Computed values

Fe3Si4 (space group C2/m, #12) | DFT-r2SCAN | energy above the hull (EAH): 200 meV/atom | energy of cohesion: 4.75 eV/atom | D(E_F): 0.31 per eV per atom | Sommerfeld constant without mass enhancement: 5.11 mJ/(mol K²) | ρ: 5.06 g/cm^3
TaRh2Zn (space group Fm-3m) | DFT-r2SCAN | energy above the hull (EAH): 50 meV/atom | energy of cohesion: 5.68 eV/atom | D(E_F): 0.67 per eV per atom | Sommerfeld constant without mass enhancement: 6.28 mJ/(mol K²) | ρ: 12.87 g/cm^3 | ΔE_f with SOC: -0.607 eV/atom
YPt6Zn (space group P4/mmm) | DFT-r2SCAN | energy above the hull (EAH): 5 meV/atom | energy of cohesion: 5.67 eV/atom | D(E_F): 0.79 per eV per atom | Sommerfeld constant without mass enhancement: 14.96 mJ/(mol K²) | ρ: 17.2 g/cm^3 | ΔE_f with SOC: -0.672 eV/atom
PtRh2Mg (space group Imma, #74) | DFT-r2SCAN | energy above the hull (EAH): 59 meV/atom | energy of cohesion: 4.96 eV/atom | D(E_F): 0.74 per eV per atom | Sommerfeld constant without mass enhancement: 7.00 mJ/(mol K²) | ρ: 12.21 g/cm^3 | ΔE_f with SOC: -0.390 eV/atom
antiperovskite PdCo3N | DFT-r2SCAN | energy above the hull (EAH): 0.0 meV/atom | energy of cohesion: 4.63 eV/atom | D(E_F): 0.77 per eV per atom | Sommerfeld constant without mass enhancement: 9.10 mJ/(mol K²) | ρ: 9.06 g/cm^3
NiMn2V3 (space group P4/mmm, #123) | DFT-r2SCAN | energy above the hull (EAH): 88 meV/atom | energy of cohesion: 4.32 eV/atom | D(E_F): 0.88 per eV per atom | Sommerfeld constant without mass enhancement: 12.42 mJ/(mol K²) | ρ: 6.95 g/cm^3
Au3Sc7N2 (space group Cmmm, #65) | DFT-r2SCAN | energy above the hull (EAH): 46 meV/atom | energy of cohesion: 5.21 eV/atom | D(E_F): 0.90 per eV per atom | Sommerfeld constant without mass enhancement: 25.4 mJ/(mol K²) | ρ: 7.56 g/cm^3 | ΔE_f with SOC: -1.234 eV/atom
Ag14PtPd (space group Amm2, #38) | DFT-r2SCAN | energy above the hull (EAH): 13 meV/atom | energy of cohesion: 3.14 eV/atom | D(E_F): 0.30 per eV per atom | Sommerfeld constant without mass enhancement: 11.2 mJ/(mol K²) | ρ: 11.09 g/cm^3 | ΔE_f with SOC: -0.016 eV/atom
Ni3Li5N3 (space group P-62m, #189) | DFT-r2SCAN | energy above the hull (EAH): 0.0 meV/atom | energy of cohesion: 3.70 eV/atom | D(E_F): 0.30 per eV per atom | Sommerfeld constant without mass enhancement: 7.8 mJ/(mol K²) | ρ: 3.36 g/cm^3
Mo2VTi (space group P4/mmm, #123) | DFT-r2SCAN | energy above the hull (EAH): 64 meV/atom | energy of cohesion: 5.22 eV/atom | D(E_F): 1.30 per eV per atom | Sommerfeld constant without mass enhancement: 12.28 mJ/(mol K²) | ρ: 8.05 g/cm^3
AlCu2Ac (space group R-3m, #166) | DFT-r2SCAN | energy above the hull (EAH): 0.0 meV/atom | energy of cohesion: 4.05 eV/atom | D(E_F): 0.58 per eV per atom | Sommerfeld constant without mass enhancement: 5.48 mJ/(mol K²) | ρ: 7.47 g/cm^3 | ΔE_f with SOC: -0.328 eV/atom
AsTe (space group Fm-3m) | r2SCAN+rVV10 | energy above the hull (EAH): 125 meV/atom | energy of cohesion: 2.66 eV/atom | D(E_F): 0.48 per eV per atom | Sommerfeld constant without mass enhancement: 2.24 mJ/(mol K²) | ρ: 6.63 g/cm^3 | ΔE_f with SOC: 0.124 eV/atom
Ir5NbTi4 (space group P4/mmm, #123) | DFT-r2SCAN | energy above the hull (EAH): 37 meV/atom | energy of cohesion: 6.95 eV/atom | D(E_F): 0.70 per eV per atom | Sommerfeld constant without mass enhancement: 16.4 mJ/(mol K²) | ρ: 13.73 g/cm^3 | ΔE_f with SOC: -0.869 eV/atom
Au2PtMg (space group I-4m2, #119) | DFT-r2SCAN | energy above the hull (EAH): 45 meV/atom | energy of cohesion: 4.03 eV/atom | D(E_F): 0.23 per eV per atom | Sommerfeld constant without mass enhancement: 2.16 mJ/(mol K²) | ρ: 15.4 g/cm^3 | ΔE_f with SOC: -0.469 eV/atom
Ru2ZnAl3 (space group P4/mmm) | DFT-r2SCAN | energy above the hull (EAH): 64 meV/atom | energy of cohesion: 4.73 eV/atom | D(E_F): 0.24 per eV per atom | Sommerfeld constant without mass enhancement: 3.36 mJ/(mol K²) | ρ: 7.06 g/cm^3
Zn8Au3Sr3 (space group C2/m, #12) | DFT-r2SCAN | energy above the hull (EAH): 49 meV/atom | energy of cohesion: 2.37 eV/atom | D(E_F): 0.41 per eV per atom | Sommerfeld constant without mass enhancement: 13.6 mJ/(mol K²) | ρ: 8.10 g/cm^3 | ΔE_f with SOC: -0.417 eV/atom